DFT results

- LaFe2Co11 in P4/mbm: DFT (r2SCAN) total magnetic moment per formula unit 24.5 Bohr magnetons
- Ba₅IrO₈ in No. 2: DFT (r2SCAN) total magnetic moment per formula unit 0.00 Bohr magnetons
- Na3UO4 in I4/mmm: hybrid DFT (HSE06) (remark: other calculations of this phase find no net moment) total magnetic moment per formula unit 1.00 Bohr magnetons
- HfTi₃ in No. 194: DFT (r2SCAN) total magnetic moment per formula unit 0.00 Bohr magnetons
- La₂CrMnS₆ in No. 225: DFT-PBEsol (remark: another spin order may be lower) total magnetic moment per formula unit 6.81 Bohr magnetons
- defect chalcopyrite ZnGa2Te4 in I-4: hybrid DFT (HSE06) total magnetic moment per formula unit 0.00 Bohr magnetons
- Li₅NpO₆ in No. 151: DFT (r2SCAN) total magnetic moment per formula unit 0.00 Bohr magnetons
- AgCd₃ in No. 139: DFT (r2SCAN) total magnetic moment per formula unit 0.00 Bohr magnetons
- PbGeF₆ in No. 166: r2SCAN+rVV10 total magnetic moment per formula unit 0.00 Bohr magnetons
- Mg₅Al₃ in No. 193: DFT (r2SCAN) total magnetic moment per formula unit 0.00 Bohr magnetons
- BiScO₄ in No. 109: DFT (r2SCAN) total magnetic moment per formula unit 0.00 Bohr magnetons
- Co3Cu2 in Immm: DFT-PBE (remark: another spin order may be lower) total magnetic moment per formula unit 4.86 Bohr magnetons
- AmSb in No. 166: DFT (r2SCAN) total magnetic moment per formula unit 0.00 Bohr magnetons
- Mn₂AlIn in No. 123: DFT-PBEsol (remark: another spin order may be lower) total magnetic moment per formula unit 5.07 Bohr magnetons
- Co4IrNiAl2 in Cmmm: DFT-PBEsol (remark: another spin order may be lower) total magnetic moment per formula unit 2.76 Bohr magnetons
- Rb₃Cu₄Se₄ in No. 12: DFT-PBE total magnetic moment per formula unit 0.00 Bohr magnetons
- Sr₄CuO₅ in No. 10: DFT (r2SCAN) total magnetic moment per formula unit 0.00 Bohr magnetons
- ScTiC₂ in No. 166: DFT (r2SCAN) total magnetic moment per formula unit 0.00 Bohr magnetons
- Ti₂CrPtN in No. 123: DFT (r2SCAN) total magnetic moment per formula unit 0.00 Bohr magnetons
- Os₂AlSi in No. 51: DFT (r2SCAN) total magnetic moment per formula unit 0.00 Bohr magnetons
- TlScS₂ in No. 166: r2SCAN+rVV10 total magnetic moment per formula unit 0.00 Bohr magnetons
- VSn₄S₆Se₄ in No. 156: BEEF-vdW (remark: another spin order may be lower) total magnetic moment per formula unit 1.04 Bohr magnetons
- CaAgF₆ in No. 12: DFT (r2SCAN) total magnetic moment per formula unit 0.00 Bohr magnetons
- CuVO₂ in No. 12: DFT (r2SCAN) total magnetic moment per formula unit 0.00 Bohr magnetons